Computed values

With DFT-HSE06, we obtain for rhombohedral NdSe2Tl [No. 166] a unit-cell volume (hexagonal axes, 12 atoms) of 373.1 Å³.
Calculations on tetragonal Al5CoHf [No. 123] with DFT-PBEsol yield a unit-cell volume (Z = 1) of 109.6 Å³.
With rigid-ion Morse (force field), we obtain for orthorhombic Mg2O4Zr [No. 55] a unit-cell volume (Z = 2) of 162.6 Å³.
With DFT-r2SCAN, we obtain for InRuO4 [P2/c] a unit-cell volume (Z = 2) of 139.7 Å³ and a volume per atom of 11.64 Å³.
Calculations on tetragonal Al3Ga2P5 [No. 119] with HISS yield a unit-cell volume of 403.9 Å³ and a number of formula units Z of 2.
With DFT-r2SCAN, we obtain for orthorhombic Hf7Ir2Te2 [No. 44] a unit-cell volume (22 atoms) of 473.2 Å³ and a volume per atom of 21.51 Å³.
With r2SCAN+U, we obtain for rhombohedral Ba2O6PdPu [No. 148] a unit-cell volume (hexagonal axes, 30 atoms) of 443.4 Å³.
Calculations on orthorhombic AlCoIrTi [No. 47] with DFT-r2SCAN yield a unit-cell volume of 54.12 Å³ and a number of atoms in the cell of 4.
Calculations on rhombohedral F2N3ThY3 [No. 160] with DFT-r2SCAN yield a unit-cell volume (hexagonal axes) of 403.1 Å³ and a number of atoms in the cell of 27.
With r2SCAN+rVV10, we obtain for RbLi5Ca3B21F6 [P4/mmm] a unit-cell volume of 721.4 Å³ and a number of atoms in the cell of 72.
Calculations on GeSb4Te4 [P-3m1] with r2SCAN+D4 yield a unit-cell volume of 285.9 Å³, a number of atoms in the cell of 9 and a volume per atom of 31.77 Å³.
Calculations on rock-salt niobium monocarbide [No. 225] with DFT-r2SCAN yield a unit-cell volume of 90.00 Å³ and a number of atoms in the cell of 8.